| compound | symmetry | functional | result |
|---|---|---|---|
| La2Au3ZnSi4 | P-4m2 | r²SCAN | distance to the convex hull 15 meV/atom; cohesive energy (E_coh) 4.47 eV/atom; DOS(EF) 0.21 per eV per atom; unrenormalised electronic heat capacity coefficient 5.0 mJ/(mol K²); mass per unit volume 8.92 g/cm³; E_form (SOC) -0.667 eV/atom |
| orthorhombic Pt5Pd5Ca2 | Pmmm | r²SCAN | distance to the convex hull 30 meV/atom; cohesive energy (E_coh) 4.94 eV/atom; DOS(EF) 0.65 per eV per atom; unrenormalised electronic heat capacity coefficient 18.2 mJ/(mol K²); mass per unit volume 12.22 g/cm³; E_form (SOC) -0.508 eV/atom |
| rhombohedral Ti3PtTe6 | R-3 | r²SCAN | distance to the convex hull 104 meV/atom; cohesive energy (E_coh) 4.04 eV/atom; DOS(EF) 0.49 per eV per atom; unrenormalised electronic heat capacity coefficient 11.5 mJ/(mol K²); mass per unit volume 7.31 g/cm³; E_form (SOC) -0.687 eV/atom |
| orthorhombic Co2TiSc2 | Immm | r²SCAN | distance to the convex hull 122 meV/atom; cohesive energy (E_coh) 4.62 eV/atom; DOS(EF) 0.61 per eV per atom; unrenormalised electronic heat capacity coefficient 7.25 mJ/(mol K²); mass per unit volume 5.18 g/cm³ |
| trigonal Al2Pd3NiLa2 | P3m1 | r²SCAN | distance to the convex hull 46 meV/atom; cohesive energy (E_coh) 4.79 eV/atom; DOS(EF) 0.54 per eV per atom; unrenormalised electronic heat capacity coefficient 10.16 mJ/(mol K²); mass per unit volume 7.26 g/cm³ |
| tetragonal AuAg2Sb | I4/mmm | r²SCAN | distance to the convex hull 102 meV/atom; cohesive energy (E_coh) 2.88 eV/atom; DOS(EF) 0.33 per eV per atom; unrenormalised electronic heat capacity coefficient 3.12 mJ/(mol K²); mass per unit volume 11.43 g/cm³; E_form (SOC) 0.055 eV/atom |
| TiW | Pmma | r²SCAN | distance to the convex hull 69 meV/atom; cohesive energy (E_coh) 6.31 eV/atom; DOS(EF) 1.09 per eV per atom; unrenormalised electronic heat capacity coefficient 5.14 mJ/(mol K²); mass per unit volume 11.84 g/cm³; E_form (SOC) 0.027 eV/atom |
| K2CeSnTe4 | P2/m | r²SCAN+rVV10 | distance to the convex hull 50 meV/atom; cohesive energy (E_coh) 3.59 eV/atom; DOS(EF) 1.12 per eV per atom; unrenormalised electronic heat capacity coefficient 21.12 mJ/(mol K²); mass per unit volume 4.85 g/cm³; E_form (SOC) -1.125 eV/atom |
| orthorhombic Zn3La2 | Fdd2 | r²SCAN | distance to the convex hull 67 meV/atom; cohesive energy (E_coh) 2.76 eV/atom; DOS(EF) 0.98 per eV per atom; unrenormalised electronic heat capacity coefficient 11.60 mJ/(mol K²); mass per unit volume 6.62 g/cm³ |
| Ba3CrN3 | P63/m | r²SCAN | distance to the convex hull 0.0 meV/atom; cohesive energy (E_coh) 4.36 eV/atom; DOS(EF) 0.12 per eV per atom; unrenormalised electronic heat capacity coefficient 1.89 mJ/(mol K²); mass per unit volume 5.12 g/cm³ |
| CaFeRuSi2 | I-4m2 | r²SCAN | distance to the convex hull 26 meV/atom; cohesive energy (E_coh) 5.04 eV/atom; DOS(EF) 0.39 per eV per atom; unrenormalised electronic heat capacity coefficient 4.55 mJ/(mol K²); mass per unit volume 5.17 g/cm³ |
| K3Ag2FeCl9 | C2/m | r²SCAN+U+rVV10 | distance to the convex hull 21 meV/atom; DOS(EF) 0.12 per eV per atom; unrenormalised electronic heat capacity coefficient 4.3 mJ/(mol K²); mass per unit volume 3.14 g/cm³ |